First-principles data

CuSiP$_{2}$ [No. 122] was studied in SCAN, where its electronic density of states near the Fermi level (within about 0.2 eV) equals 0.543 states/eV per atom.
SrNbO$_{3}$ [No. 62] was studied in r²SCAN, where its Eliashberg coupling constant λ equals 0.23, its relative contribution of the three lowest phonon branches to λ equals 7 %, its critical temperature for superconductivity equals 0.00 K, its anisotropic superconducting transition temperature equals 0.00 K, its phonon-enhanced Sommerfeld coefficient equals 3.7 mJ/(K² mol of formula units) and its Fermi-level density of states g(E$_{F}$) summed over spin equals 0.25 per eV per atom.